C15 HfZn2 (Fd-3m, cubic), -0.8% equibiaxial strain in (001) by GGA-PBEsol => electrical resistivity at 300 K 69 μΩ·cm
Li2ZrN2 (P-3m1) by HSE => calculated energy gap 2.8 eV
ordered Hf0.5Zr0.5N (P4/mmm, tetragonal) by PET-OMAD-S (machine-learned potential) => formation energy from the elements -2.0 eV/atom
F6Fe2Li (C2, monoclinic) by r²SCAN+U => formation energy from the elements -2.7 eV/atom
Bi2Te3 (R-3m) by PBE+D3(BJ) => calculated minimum direct band gap 0.244 eV; vs observed: smallest direct gap = 0.18 eV
ordered In0.25Ga0.5Al0.25Sb0.5As0.5 (Cm, monoclinic) by GGA-PBE => cell parameter a 14.29 Å, unit-cell edge length b 4.314 Å, c-axis lattice parameter 7.451 Å, D_calc 4.951 g/cm^3, average nearest-neighbor distance 2.566 Å, conventional unit-cell parameter β 99.88 °
zinc-blende ZnSe (F-43m) by LAK => hole effective mass (harmonic mean over directions) 0.317 m_e; vs observed: hole mass = 0.6 m_e (zincblende)
ZrAs (Fm-3m) by r²SCAN+rVV10 => D_calc 6.84 g/cm^3, E_compound − E_competing phases 63 meV per atom, cohesive energy of the solid 5.81 eV/atom, DOS(EF) 0.50 per eV per atom